Simulation summary

When zinc-blende ZnSe (F-43m) is calculated with r2SCAN, the mean linear thermal expansion at 300 K in the full quasi-harmonic approximation by r2SCAN is 8.2 10⁻⁶/K and the share of the other modes' expansion at 300 K that stiffening modes cancel, by r2SCAN is 14 %. Experiment gives it a linear thermal expansion coefficient of 7 10⁻⁶/K (cubic). We ran r²SCAN+U on manganese(III) arsenate (Cmmm) and found that its formation energy is -1.7 eV/atom. We ran r²SCAN+D4 on hexagonal Ge2Sb2TeSe4 (P-3m1) and found that its computed Kane energy of the transition across the least direct gap is 1.58 eV and its computed height of the onset of absorption above the band gap is 0.18 eV. We ran r²SCAN+D3(BJ) on a neutral Al-on-In antisite (site 1 of 2) in In2GaAl2N5 (R3m) (30-atom cell, from the pure elements) (remark: doubtful: it includes the strain energy of another functional's geometry) and found that its formation energy is -3.4 eV.